DFT results

We ran DFT (r2SCAN) on MgGa2GeN4 (I-42m) and found that its square root of the per-axis mean-square displacement (MSD) of Mg at 298 K is 0.068 Å, its square root of the per-axis mean-square displacement (MSD) of Ga at 298 K is 0.060 Å, its square root of the per-axis mean-square displacement (MSD) of Ge at 298 K is 0.055 Å and its square root of the per-axis mean-square displacement (MSD) of N at 298 K is 0.064 Å.
We ran DFT (r2SCAN) on BaRh2Ge4S6 (Pbca) and found that its square root of the per-axis mean-square displacement (MSD) of Ba at 298 K is 0.103 Å, its square root of the per-axis mean-square displacement (MSD) of Rh at 298 K is 0.060 Å, its square root of the per-axis mean-square displacement (MSD) of Ge at 298 K is 0.075 Å and its square root of the per-axis mean-square displacement (MSD) of S at 298 K is 0.082 Å.
When La3YO6 (R-3) is calculated with DFT (r2SCAN), the square root of the per-axis mean-square displacement (MSD) of La at 298 K is 0.071 Å, the square root of the per-axis mean-square displacement (MSD) of Y at 298 K is 0.070 Å and the square root of the per-axis mean-square displacement (MSD) of O at 298 K is 0.088 Å.
When Ba4Mn3O10 (Cmce) is calculated with r2SCAN+U, the square root of the per-axis mean-square displacement (MSD) of Ba at 298 K is 0.083 Å, the square root of the per-axis mean-square displacement (MSD) of Mn at 298 K is 0.062 Å and the square root of the per-axis mean-square displacement (MSD) of O at 298 K is 0.087 Å.